First-principles data

[DFT-r2SCAN] YZr6Sn4 in R-3m: unit cell volume (hexagonal axes, 33 atoms) = 776.5 Å³
[MACE-MPA-0 (machine-learned potential)] HfZr2ZnO in Cmc21: unit cell volume = 337.3 Å³, number of atoms in the cell = 20
[DFT-r2SCAN] Mo2CAl in P-6m2: unit cell volume = 52.28 Å³, number of atoms in the cell = 4
[DFT-r2SCAN] Ta₂Mn₃Ru in P6₃/mmc: volume of the unit cell = 171.6 Å³, number of atoms in the cell = 12
[HSEsol] Ba₂ScO₃F in P4/nmm: cell volume V = 226.7 Å³, number of formula units Z = 2, volume per atom = 16.20 Å³
[DFT-HSE06] K₂MgZn₅O₇ in Pmn2₁: volume of the conventional unit cell = 394.5 Å³, number of atoms in the cell = 30
[r2SCAN+rVV10] CdTe2 in Pa-3: unit cell volume = 370.1 Å³, number of atoms in the cell = 12, volume per atom = 30.84 Å³
[DFT-r2SCAN] InGa₃Al₂As₆ in P3m1: volume of the unit cell (Z = 1) = 284.4 Å³, volume per atom = 23.70 Å³
[r2SCAN+rVV10] Zr₈SiC₃ in R3̄m: unit-cell volume (hexagonal axes) = 677.8 Å³, number of formula units Z = 3
[PET-OMAD-S+D3(BJ) (machine-learned potential)] SrMg₂Bi₂ in P3̄m1: volume of the unit cell = 148.4 Å³, number of formula units Z = 1, volume per atom = 29.68 Å³
[DFT-r2SCAN] Tl2ThF6 in P-62m: volume of the conventional unit cell (9 atoms) = 157.0 Å³
[r2SCAN+rVV10] CsAuF6 in R-3m: unit cell volume (hexagonal axes, Z = 3) = 424.0 Å³
[DFT-PBEsol] ordered Ru₂Ge₀.₅Si₀.₅ in P4/mmm: volume of the unit cell = 89.27 Å³, number of atoms in the cell = 6
[DFT-HSE06] layered perovskite LiLaTiO₄: unit cell volume (Z = 2) = 170.7 Å³, volume per atom = 12.19 Å³
[r2SCAN+U+rVV10] CuCoO(AsO₄) in P1̄: unit-cell volume = 336.6 Å³, number of formula units Z = 4
[DFT-PBEsol] ScAlSb2 in P3m1: volume of the unit cell (Z = 1) = 128.7 Å³